Cu4In3ScO8 in C2/m by LDA → conventional cell volume 421.0 Å³, number of atoms in the cell 32
Li3AlS3 in Cc by r²SCAN+rVV10 → conventional cell volume (Z = 4) 497.0 Å³, volume per atom 17.75 Å³
Pt in Fm-3m by N12 → conventional cell volume (4 atoms) 60.69 Å³
ZrTiCo2Cu2In2 in P-4m2, No. 115 by PBEsol → conventional cell volume 117.6 Å³, number of formula units Z 1
Al5AsP3Sb in Cm by MACE-MPA-0 (machine-learned potential) → conventional cell volume (20 atoms) 453.5 Å³
Lu2VNiO6 in R-3, No. 148 by r2SCAN → conventional cell volume (hexagonal axes, Z = 3) 328.5 Å³, volume per atom 10.95 Å³
Ag2MgSiO4 in Pc, No. 7 by HSE06 → conventional cell volume 210.9 Å³, number of atoms in the cell 16
Zr2NbSi2 in P4/mbm, No. 127 by PBEsol → conventional cell volume (10 atoms) 173.4 Å³
Mg2LaCuP3 in P63/mmc by PET-MAD-S 1.6 (machine-learned potential) → conventional cell volume (14 atoms) 309.1 Å³, volume per atom 22.08 Å³
H-phase Ti2AlN by r2SCAN → conventional cell volume (8 atoms) 104.6 Å³
SrNd2BeO5 in Pna21, No. 33 by r2SCAN → conventional cell volume 456.5 Å³, number of atoms in the cell 36, volume per atom 12.68 Å³
NaClF2 in R-3m, No. 166 by PET-MAD-S 1.6 (machine-learned potential) → conventional cell volume (hexagonal axes, 12 atoms) 190.7 Å³
Ti7GaC8 in Fm-3m by r2SCAN → conventional cell volume 653.4 Å³, number of formula units Z 4
Y2SnTe4 in C2/m by HSE06 → conventional cell volume 500.5 Å³, number of atoms in the cell 14
CuTlO2 in P63/mmc by PBEsol → conventional cell volume 122.3 Å³, number of formula units Z 2
Tm3Pd4Zn4 in Immm by PBE → conventional cell volume 413.8 Å³, number of atoms in the cell 22
BeS (beryllium sulphide) in P-3m1, No. 164 by rev-vdW-DF2 → conventional cell volume (4 atoms) 62.65 Å³
ZrPt3Al2 in P63/mmc, No. 194 by r2SCAN → conventional cell volume 193.8 Å³, number of atoms in the cell 12, volume per atom 16.15 Å³
SrO2 in Pa-3 by SevenNet-0 (machine-learned potential) → conventional cell volume (Z = 4) 191.0 Å³
ordered Mg0.5Cd0.5Cl2 in P2/m, No. 10 by PBEsol+D3 → conventional cell volume (6 atoms) 136.1 Å³
Hf3ZrS6Se2 in Pm by PBE+D3(BJ) → conventional cell volume 268.1 Å³, number of formula units Z 1
bixbyite-type iron(III) oxide by r2SCAN → conventional cell volume 824.0 Å³, number of formula units Z 16
Sr2Y5As4 in P-3m1, No. 164 by PBEsol → conventional cell volume 331.3 Å³, number of formula units Z 1, volume per atom 30.12 Å³
alpha-BaZn2As2 in Pnma, No. 62 by HSE06 → conventional cell volume (20 atoms) 468.0 Å³